First-principles data

Task: estimate the OFR2 result for Mo2Nb (space group Fd-3m).
Answer: unit cell volume 404.7 Å³ and number of formula units Z 8

Task: estimate the HSE06+D3 result for AlAsSiS (space group P3m1).
Answer: unit cell volume 91.34 Å³ and number of formula units Z 1

Q: What does HSE06+D3(BJ) give for ZrSSe (space group P3m1)?
A: The unit-cell volume (Z = 1) is 67.72 Å³.

Q: What does PBE give for Ir3Ti3GeSi2 (space group P-6)?
A: The unit cell volume (9 atoms) is 134.2 Å³.

Task: estimate the PW91 result for Cr4BiLiO8 (space group Imm2).
Answer: unit cell volume (28 atoms) 325.2 Å³

Q: What does r2SCAN give for In2Ga3P3S3 (space group Pmm2)?
A: The conventional cell volume (11 atoms) is 255.1 Å³.

Task: estimate the HSEsol result for CuNa2As (space group Cmcm).
Answer: unit cell volume (16 atoms) 328.9 Å³

Task: estimate the TM result for Bi2O2Te (space group I4/mmm).
Answer: volume of the conventional unit cell 199.7 Å³ and number of formula units Z 2

Q: What does PBE give for cubic perovskite TiCaO3?
A: The cell volume V is 58.40 Å³ and the number of formula units Z is 1.

Q: What does vdW-DF2 give for Ga5InPSb5 (space group P3m1)?
A: The unit cell volume (12 atoms) is 389.0 Å³.

Q: What does PBE+D3(BJ) give for GaBiSe2Te (space group R3m)?
A: The unit-cell volume (hexagonal axes) is 398.4 Å³ and the number of atoms in the cell is 15.

Q: What does r2SCAN give for GaCoCr2 (space group P4/mmm)?
A: The cell volume V is 695.5 Å³ and the number of atoms in the cell is 56.

Task: estimate the HSE06 result for AgYNa2I5Br (space group P1).
Answer: cell volume V 390.0 Å³ and number of formula units Z 1

Task: estimate the rev-vdW-DF2 result for SnSSe (space group P3m1).
Answer: cell volume 147.8 Å³, number of formula units Z 2 and volume per atom 24.64 Å³

Q: What does r²SCANh give for Li2NiO2F (space group C2/m)?
A: The volume of the conventional unit cell (Z = 2) is 97.80 Å³.

Task: estimate the PBEsol result for Ta2LuK3O8 (space group P-3m1).
Answer: unit cell volume 238.8 Å³, number of formula units Z 1 and volume per atom 17.06 Å³